DFT results

## BaZrF6 (space group Cmme), electrons
r²SCAN with spin–orbit coupling results
remark: The electrons are so heavy that they may hop rather than move in bands, which the calculation assumes
thermopower S with 1e+18 carriers/cm³ at 900 K: -840 μV K⁻¹
thermopower S with 1e+19 carriers/cm³ at 900 K: -641 μV K⁻¹
thermopower S with 1e+20 carriers/cm³ at 900 K: -443 μV K⁻¹
thermopower S with 1e+21 carriers/cm³ at 900 K: -244 μV K⁻¹

## Mg2O5Zn3 (space group Imm2, #44)
PBEsol+U results
electron band mass: 0.27 m_e

## AgAs3Sn2 (space group Cc, #9)
r²SCAN+rVV10 results
phonon band center: 140 cm-1
first-moment Debye temperature: 268 K
max. phononic bandgap width: 28 cm-1
zero-point energy (ZPE): 26.0 meV/atom
constant-volume specific heat capacity at 298 K: 0.250 J/g·K

## F8H3Sb (space group P21, #4)
r²SCAN+rVV10 results
5s orbital population per Sb atom (occupied states): 0.6
occupied Sb 5s band center relative to the valence band maximum: -7.10 eV
5p orbital population per Sb atom (occupied states): 0.8
occupied Sb 5p band center relative to the valence band maximum: -3.79 eV
1s orbital population per H atom (occupied states): 0.3
occupied H 1s band center relative to the valence band maximum: -6.13 eV